Calculated properties

Y3Fe2Ni7 in R-3m by DFT-r2SCAN => magnetic moment per atom 0.00 μB per atom
CaLa$_2$Fe$_3$O$_9$ in Pnma by r2SCAN+U => magnetic moment per atom 0.00 μB per atom
rock-salt CoO in Fm-3m by vdW-DF3-opt2 (remark: in its own antiferromagnetic order) => magnetic moment per atom 0.00 μB per atom
Ag2ZnTiSe4 in I-42m by DFT-r2SCAN => magnetic moment per atom 0.00 μB per atom
Y7Zn3 in Amm2 by DFT-r2SCAN => magnetic moment per atom 0.00 μB per atom
Cs$_2$RbMnO$_4$ in Imm2, parallel spin configuration by DFT-r2SCAN => magnetic moment per atom 0.25 μB per atom
La$_6$Fe$_9$Al$_4$As in I4/mcm by DFT-r2SCAN => magnetic moment per atom 0.00 μB per atom
Sc$_7$Pd$_{39}$AlSn$_8$Si in Imm2 by DFT-r2SCAN => magnetic moment per atom 0.00 μB per atom
MnCo$_2$Ni$_5$ in Cmmm by SCAN => magnetic moment per atom 1.31 μB per atom
Sr$_3$Rh$_7$Cu$_2$ in R-3m by DFT-r2SCAN => magnetic moment per atom 0.00 μB per atom
tetragonal CrB in I41/amd by DFT-r2SCAN (remark: the magnetic order is undecided) => magnetic moment per atom 0.00 μB per atom
Sr$_3$MgIrO$_6$ in R-3c by DFT-r2SCAN (remark: the magnetic order is undecided) => magnetic moment per atom 0.09 μB per atom